{"formula": "KTl2Pt2Ir3Te10", "sg": "No. 12", "case": "temperature: 300", "xc": "Boltzmann equation in the hybrid HSE06", "mean relative phonon linewidth at 300 K (HSE06) [%]": 5.0, "proportion of κ_lat carried by interband phonon tunnelling at 300 K in HSE06 [%]": 30}